Simulation summary

| Formula | Space group | Theory | Result |
|---|---|---|---|
| VNi4Ir | Cmcm | r2SCAN meta-GGA | unit cell volume (Z = 4) 274.8 Å³; volume per atom 11.45 Å³ |
| Rb2Na2TiSe4 | C222 | r2SCAN+D3(BJ)-ATM | unit cell volume 598.0 Å³; number of formula units Z 2 |
| NaSbTeO6 | P21 | r2SCAN meta-GGA | unit cell volume 211.1 Å³; number of atoms in the cell 18 |
| Al3Si | Pm-3m | DFT-LDA | unit cell volume 60.50 Å³; number of formula units Z 1 |